{"formula": "Ga2GeNa2O6", "sg": "C2/m", "xc": "r²SCAN", "hole mass (along b) [m_e]": 1.6, "hole mass (at 2° from [101]) [m_e]": 3.6, "hole mass (at 9° from [10−1]) [m_e]": 11}
{"formula": "sodium thulium sulfide NaTmS2", "sg": "R-3m", "xc": "r²SCAN", "hole mass (in the ab plane) [m_e]": 0.66, "hole mass (along c) [m_e]": 3.9}
{"formula": "At2CaH", "sg": "P-1", "xc": "r2SCAN+rVV10", "hole mass (at 4° from a) [m_e]": 0.99, "hole mass (at 5° from b) [m_e]": 1.2, "hole mass (at 2° from the normal to the ab plane) [m_e]": 3.7}
{"formula": "C5H5Cl2Ru", "sg": "C2/c", "xc": "r2SCAN+rVV10", "hole mass (at 28° from [101]) [m_e]": 16, "hole mass (along b) [m_e]": 18, "hole mass (at 11° from [10−1]) [m_e]": 50}
{"formula": "rubidium thallium arsenide Rb2TlAs", "sg": "P21/m", "xc": "r2SCAN+rVV10", "hole mass (at 19° from a) [m_e]": 0.87, "hole mass (along b) [m_e]": 1.7, "hole mass (at 19° from the normal to the ab plane) [m_e]": 5.5}
{"formula": "lithium silver mercury bromide LiAgHgBr4", "sg": "Imma", "xc": "r2SCAN+rVV10", "hole mass (along a) [m_e]": 1.3, "hole mass (along c) [m_e]": 3.5, "hole mass (along b) [m_e]": 9.6}
{"formula": "orthorhombic CuO6Ta2", "sg": "Pmmm", "xc": "r²SCAN", "hole mass (along c) [m_e]": 2.5, "hole mass (along a) [m_e]": 4.6, "hole mass (along b) [m_e]": 8.3}
{"formula": "orthorhombic ClKO4", "xc": "r²SCAN", "hole mass (along b) [m_e]": 8.0, "hole mass (along c) [m_e]": 10, "hole mass (along a) [m_e]": 31}
{"formula": "AsCa2Cl3Yb", "sg": "P4/mmm", "xc": "r2SCAN+rVV10", "hole mass (in the ab plane) [m_e]": 26, "hole mass (along c) [m_e]": 8.8}
{"formula": "C5H8N4O4", "sg": "Cc", "xc": "r2SCAN+rVV10", "hole mass (along b) [m_e]": 2.1, "hole mass (along c) [m_e]": 3.2}
{"formula": "C2H6Cl4STe", "sg": "P21/c", "xc": "r2SCAN+rVV10", "hole mass (at 2° from c) [m_e]": 4.1, "hole mass (along b) [m_e]": 4.5, "hole mass (at 2° from the normal to the bc plane) [m_e]": 16}
{"formula": "AgInAl4Te8", "sg": "C2", "xc": "r2SCAN+rVV10", "hole mass (at 4° from the normal to the bc plane) [m_e]": 0.48, "hole mass (along b) [m_e]": 1.1, "hole mass (at 4° from c) [m_e]": 3.1}